sodium silver chloride NaAgCl5 (space group C2/c, monoclinic) by r2SCAN+rVV10 -> ħω_p 1.42 eV, root-mean-square Fermi velocity 4.54 ×10⁵ m/s, product of resistivity and mean free path 120 ×10⁻¹⁶ Ω m², ω_p,min 0.21 eV, maximum Drude plasma frequency 2.39 eV, product of bulk resistivity and mean free path (ρ_0λ) along the optimal axis 44.0 ×10⁻¹⁶ Ω m²
strontium gallium germanide Sr8Ga2Ge (space group C2/m, monoclinic) by r²SCAN -> elastic constant C46 1.4 GPa
Al2SiO4F2 (space group Pnma), holes by r2SCAN with spin–orbit coupling -> maximum power factor divided by relaxation time at room temperature 8.1 ×10¹⁰ W/(m K² s), maximum power factor divided by relaxation time at 600 K 18 ×10¹⁰ W/(m K² s), maximum power factor divided by relaxation time at 900 K 23 ×10¹⁰ W/(m K² s)
palladium platinum gold oxide Pd19Pt2Au6O30 (space group Immm, orthorhombic) by r²SCAN -> ΔH_f -0.47 eV per atom